Computed values

The V_O defect in HfZr3O8 (#1) (1a site at (0.34, 0.36, 0.4)) was studied in DD-RSH-CAM (remark: further charges may be stable), where its ZPL energy for hole capture by the +1 charge state equals 4.23 eV, its dFC (hole capture, initial charge state +1) equals 1.05 eV, its avg. phonon energy (h⁺ capture at q = +1) equals 54 meV, its lower limit on the Huang–Rhys factor for hole capture by a center of charge +1 equals 19.3, its classical energy barrier for hole capture by multiphonon emission at charge +1 equals 2.40 eV and its peak photon energy emitted if hole capture by the +1 charge state is radiative equals 3.18 eV. Within r²SCAN with HSE06 band edges, N on O's site in Ba2SrWO6 (R-3) is found to have a zero-phonon energy for electron capture at a centre of charge 0 of 2.57 eV, a lattice reorganization energy λ (e⁻ capture, initial q = 0) of 1.64 eV, an average phonon energy ⟨ħω⟩ for electron trapping at a defect of charge 0 of 44 meV, a HR factor S, lower limit (e⁻ capture, charge state 0) of 37.4, a classical CC-diagram barrier to nonradiative electron trapping by a defect of charge 0 of 0.13 eV and a PL band maximum ħω_max for radiative capture of a CBM electron in charge state 0 of 0.93 eV. Within r²SCAN with HSE06 band edges, vanadium substituting for Ca in orthorhombic antiperovskite Ca3AsN (on the 4c site with fractional coordinates (0.01, 0.25, 0.04)) is found to have a ZPL energy for hole capture by the +1 charge state of 0.89 eV, a dFC (hole capture, initial charge state +1) of 0.73 eV, an avg. phonon energy (h⁺ capture at q = +1) of 27 meV, a lower limit on the Huang–Rhys factor for hole capture by a center of charge +1 of 26.9 and a classical energy barrier for hole capture by multiphonon emission at charge +1 of 0.01 eV. Within r²SCAN with HSE06 band edges, the Cl_O defect in BaAl2(P2O7)2 (#2) (2i site at (0.07, 0.68, 0.26)) is found to have a zero-phonon energy for electron capture at a centre of charge 0 of 3.90 eV, a lattice reorganization energy λ (e⁻ capture, initial q = 0) of 2.29 eV, an average phonon energy ⟨ħω⟩ for electron trapping at a defect of charge 0 of 61 meV, a classical CC-diagram barrier to nonradiative electron trapping by a defect of charge 0 of 0.28 eV, a PL band maximum ħω_max for radiative capture of a CBM electron in charge state 0 of 1.60 eV and a full width at half maximum of the emission band at 300 K for electron capture at charge 0 of 0.97 eV.